LuVO3 in Pnma
functional: DFT-r2SCAN
net moment: 0.4 μB per atom